First-principles data

With MACE-MPA-0 (machine-learned potential), we obtain for CsRbCl2 [P4/mmm] a unit cell volume (4 atoms) of 138.9 Å³.
Calculations on SnSe2 [R-3m] with r²SCAN+rVV10 yield a volume of the conventional unit cell (hexagonal axes) of 476.6 Å³, a number of atoms in the cell of 18 and a volume per atom of 26.48 Å³.
With r2SCAN, we obtain for Ga$_{5}$As$_{2}$Sb$_{3}$ [Imm2, no. 44] a conventional cell volume of 525.7 Å³, a number of formula units Z of 2 and a volume per atom of 26.28 Å³.
Calculations on Bi$_{4}$As [I4/mmm, no. 139] with PBE yield a conventional cell volume of 294.2 Å³ and a number of atoms in the cell of 10.
With rMS-RPBEl, we obtain for NbIr$_{2}$ [I4/mmm, no. 139] a conventional cell volume of 93.46 Å³ and a number of atoms in the cell of 6.
Calculations on cubic aluminum nitride [F$\bar{4}$3m, no. 216] with SCAN yield a volume of the conventional unit cell (Z = 4) of 83.10 Å³.
Calculations on YbMg$_{2}$ [Fd$\bar{3}$m, no. 227] with r2SCAN yield a cell volume (Z = 8) of 642.2 Å³.
Calculations on Ni2In-type Cu$_{2}$In with PBEsol yield a cell volume (6 atoms) of 89.47 Å³.
Calculations on Ba3CaTa2O9 [P-3m1] with r2SCAN yield a cell volume V (15 atoms) of 220.6 Å³.
Calculations on Mg$_{2}$HgN$_{2}$ [I4/mmm, no. 139] with PBEsol yield a volume of the unit cell of 128.3 Å³, a number of formula units Z of 2 and a volume per atom of 12.83 Å³.
With PBEsol, we obtain for Ti2KO3 [P-3m1, trigonal] a volume of the conventional unit cell (Z = 1) of 67.32 Å³ and a volume per atom of 11.22 Å³.
Calculations on Rb$_{2}$Cu$_{2}$HfS$_{4}$ [C222, no. 21] with HSEsol yield a unit cell volume of 426.6 Å³ and a number of formula units Z of 2.
Calculations on ZnGeN$_{2}$ (zinc germanium nitride) [P$\bar{6}$m2, no. 187] with PBEsol+D3(BJ) yield a conventional cell volume (4 atoms) of 49.31 Å³.
With HSE06+D3(BJ), we obtain for C$_{3}$H$_{20}$N$_{4}$O$_{10}$ [Fmm2, no. 42] a volume of the unit cell of 1178 Å³ and a number of formula units Z of 4.
With PBEsol, we obtain for BaTiMnP$_{2}$O [Pmmm, no. 47] a unit-cell volume of 103.7 Å³, a number of atoms in the cell of 6 and a volume per atom of 17.28 Å³.
With r2SCAN, we obtain for Li3Rh3Pd2In2 [R-3m] a cell volume (hexagonal axes) of 438.3 Å³ and a number of formula units Z of 3.